First-principles data

K₃LiPb₂O₆ (C2/m) was studied in r2SCAN+rVV10, where its bulk modulus equals 79 GPa.
Within PET-OMat-S (machine-learned potential), InGaN₂ (R3m) (ε_[0001] = +2.4%, uniaxial) is found to have a volume of 14.1 Å³ per atom.
hexagonal lanthanum(III) chloride (P6₃/m) ((0001) in-plane biaxial strain of +1.2%) was studied in DFT (PBE), where its static permittivity equals 10.3. As measured, unstrained LaCl3 (hexagonal, P63/m) has a static permittivity of 8.45 (single crystal, in the basal plane, 293 K, IR reststrahlen reflection fit).
KBaInSb2 (Ima2) was studied in HSE06 hybrid DFT, where its net moment equals 0.00 μB per atom.
An isolated sheet of Al₂Ga₂TeSeS₂ was studied in DFT-LDA, where its energy of mixing from Ga4TeSeS2 and Al4TeSeS2 as such sheets equals -22.76 meV/atom.
Within HSE06 hybrid DFT, LiTlSe (P4/nmm) is found to have a theoretical least direct gap of 1.30 eV.
Within DFT (PBEsol), CsK₃I₄ (Pm3̄m) (remark: doubtful) is found to have a mean Grüneisen parameter at 300 K of 1.697.
Within DFT (PBEsol), PtZnSi (F4̄3m) (compare: structure) is found to have a volume in PBEsol of 16.14 Å³ per atom and a formation energy in PBEsol of -0.443 eV per atom.
Sc3BeBi (Pm-3m) was studied in r2SCAN+rVV10, where its energy of formation equals -0.24 eV per atom.
Within DFT (PBE), trinickel silicide (Pm3̄m) (remark: doubtful) is found to have a density of states within about 0.2 eV of the Fermi level of 0.485 states/eV per atom.
Hg₂CdF₄ (R3̄m) was studied in DFT (PBE), where its density equals 7.54 g/cm³, its energy above competing phases equals 36 meV/atom and its cohesive energy equals 2.40 eV/atom.
Within r2SCAN+rVV10, KGe2Cl5 (I4/mcm) is found to have a volume of 25.4 Å³ per atom.
Within DFT (PBE), La2MnAlO6 (I4/m) is found to have a volume of 11.7 Å³ per atom.
Tl₃SbS₄ (P1̄) was studied in r2SCAN meta-GGA, where its theoretical band gap equals 1.76 eV.
Within the study of a defect (r2SCAN+rVV10, against HSE06's band edges, with one trapped carrier's self-interaction removed), a substitutional Be impurity at the Al site in defect chalcopyrite zinc aluminum selenide is found to have a defect's formation energy in mid-gap, under the growth that favours it of 0.19 eV.
lithium chloride monoammoniate (Cmc2₁) was studied in r2SCAN meta-GGA, where its electronic permittivity by r2SCAN equals 2.34.
Within r2SCAN meta-GGA, Rb4Ba5W7O28 (P-4) is found to have a net moment of 0.00 μB per atom.
Within r2SCAN+rVV10, chalcopyrite copper gallium disulfide is found to have an energy of formation of -0.71 eV per atom.
Within HSE06@PBE, the (112̄0) face of Al₃P₂As (P3m1) (7.8 Å thick film) is found to have a surface ionization energy of 6.05 eV.
Within r2SCAN+rVV10, ZrH2Si2O5 (C2) is found to have an exfoliation energy of 12.2 meV/Å².
holmium manganite (Pnma) was studied in r2SCAN meta-GGA, where its energy of formation equals -3.07 eV per atom.
Within r2SCAN meta-GGA, Pb₃ScCl₉ (R3̄) (remark: without LO-TO splitting) is found to have a top optical phonon of 302 cm⁻¹.
Within r2SCAN+rVV10, Gd₄BiO₄Br (Pmmn) is found to have a largest atomic moment of 6.84 μB, a magnetisation of 0.00 T, a size of the spin polarisation at Fermi level of 0.0 % and a lead of parallel spins over the best other order of -6 meV per magnetic atom.
RbNbB₆O₁₂ (R3̄c) was studied in r2SCAN+rVV10, where its volume equals 11.4 Å³ per atom.